{"formula": "tetragonal Ta3Pd2Zn", "sg": "P4mm", "xc": "PBEsol", "volume of the unit cell [Å³]": 94.56, "number of formula units Z": 1, "volume per atom [Å³]": 15.76}
{"formula": "cubic LuNbAl4", "sg": "F-43m", "xc": "PBEsol", "unit cell volume [Å³]": 409.4, "number of atoms in the cell": 24}
{"formula": "LiNi7", "sg": "Fm-3m", "xc": "HSE06", "cell volume V (Z = 4) [Å³]": 351.3}
{"formula": "tetragonal Sr2CrOsO6", "sg": "I4/m", "xc": "PBE", "unit cell volume [Å³]": 240.8, "number of formula units Z": 2}
{"formula": "hexagonal AgCuGa", "sg": "P-6m2", "xc": "HSE06", "unit cell volume [Å³]": 45.73, "number of atoms in the cell": 3}
{"formula": "rutile GeO2", "sg": "P42/mnm", "xc": "PBEsol", "volume of the conventional unit cell [Å³]": 58.41, "number of formula units Z": 2}
{"formula": "cubic Ba4CePu3O12", "sg": "Im-3m", "xc": "r2SCAN", "unit-cell volume [Å³]": 683.6, "number of formula units Z": 2}
{"formula": "tetragonal MgScReN4", "sg": "P4122", "xc": "HSEsol", "volume of the unit cell (28 atoms) [Å³]": 319.8}
{"formula": "Sr2BC3N3", "sg": "Pm", "xc": "r2SCAN", "unit cell volume [Å³]": 155.5, "number of formula units Z": 1}
{"formula": "Rb2Pt3S4", "sg": "Fmmm", "xc": "PBE", "unit cell volume (Z = 4) [Å³]": 957.2}
{"formula": "monoclinic SrZr2O5", "sg": "P21/c", "xc": "r2SCAN", "cell volume (32 atoms) [Å³]": 378.2}
{"formula": "CsDy(C2O4)(SO4)·H2O", "sg": "P21/c", "xc": "r2SCAN", "volume of the unit cell [Å³]": 857.0, "number of formula units Z": 4}
{"formula": "CaMg6ZnO8", "sg": "P4/mmm", "xc": "r2SCAN", "conventional cell volume [Å³]": 160.0, "number of formula units Z": 1}
{"formula": "cubic CaMnAu2", "sg": "Fm-3m", "xc": "TM", "cell volume (16 atoms) [Å³]": 308.3}
{"formula": "C28H22Br4O4", "sg": "P-1", "xc": "r2SCAN+rVV10", "conventional cell volume (Z = 1) [Å³]": 591.6}
{"formula": "monoclinic La3Ge3Br2", "sg": "C2/m", "xc": "PBE", "unit cell volume [Å³]": 891.5, "number of atoms in the cell": 32}